First-principles data

Crystal; Space group; System; Method; Remark; Result
tetragonal Cu1 P1 Si1 Zr1; P4/nmm; Sr as a dilute alloying solute; r²SCAN; "it replaces Zr; with a chemical potential of -2.56 eV for the replaced atom"; heat of solution with respect to the pure elemental solute -0.02 eV
hexagonal As1 B1 Ba3 O3; P6_3/mmc; mobile holes (h⁺); r²SCAN + spin-orbit coupling; -; "thermoelectric power at 600 K and a carrier density of 1e+18 cm⁻³ 690 μV K⁻¹; thermoelectric power at 600 K and a carrier density of 1e+19 cm⁻³ 492 μV K⁻¹; thermoelectric power at 600 K and a carrier density of 1e+20 cm⁻³ 292 μV K⁻¹; thermoelectric power at 600 K and a carrier density of 1e+21 cm⁻³ 89 μV K⁻¹"
2H-tungsten disulfide; P6_3/mmc; tungsten monovacancy (V_{W}); r²SCAN+rVV10 with HSE06 band edges; -; "unpaired-electron count n_unp at a net charge of 0 0.00; unpaired-electron count n_unp at a net charge of -1 1; unpaired-electron count n_unp at a net charge of -2 2"
triclinic C13H9NO3; P-1; -; HSE06; -; theoretical band-gap energy 3.22 eV
tetragonal Fe1 In2 Rh4 Zn1; P4/mmm; -; LDA; doubtful: it includes the strain energy of another functional's geometry; E_form -0.32 eV atom⁻¹
hexagonal Al5 Ru1; P-62m; -; r²SCAN; -; volume per atom 14.6 Å³ per atom
monoclinic As1 In4 P3; Cm; fixed In4SbP3 cell; GFN1-xTB (tight binding); -; lowest zone-centre optic mode frequency (negative when imaginary) 41.06 cm^-1
hexagonal Ce7 Rh3; P6_3mc; -; r²SCAN; -; "μ0M 0.34 T; degree of spin polarisation at the Fermi energy 40 %"
monoclinic Br3 Cl4 Cs8 F1; C2/m; -; r²SCAN+rVV10; -; "effective hole mass along a direction tilted 11° from the c axis 17 mₑ; hole effective mass along the b axis 45 mₑ"
Cd(NH3)2Br2; C2/m; -; r²SCAN+rVV10; -; effective mass of electrons 0.34 mₑ
rhombohedral Ga7 Te10; R32; gold-for-gallium substitution (Au_{Ga}) (site 1 of 3), substitution level 1/14; r²SCAN; -; "a 14.67 Å; lattice constant c 17.77 Å; average distance from the impurity site to the 4 nearest atoms 2.683 Å; lattice volume change on a per-atom basis -0.399 %"
cubic Ce2 N7 Np2; Fd-3m; -; r²SCAN; -; total ms (with SOC) 0.92 μB per formula unit
ZnSc2Se4; Fd-3m; -; an optimally tuned hybrid (PBE-based); -; "SR exact-exchange weight from optimal tuning 34.7 %; Wannier function spread (tuning orbital) 2.48 Å²"
monoclinic C2H5NaO6P2Zn; P2_1/c; -; r²SCAN+rVV10; -; E_form -1.41 eV atom⁻¹
tetragonal Ir1 Pd1 Ta2; P4/mmm; -; r²SCAN; -; compression modulus 251 GPa
orthorhombic Cr1 Sc1 W1; Imma; -; MACE-MPA-0 (machine-learned potential); -; compression modulus 142 GPa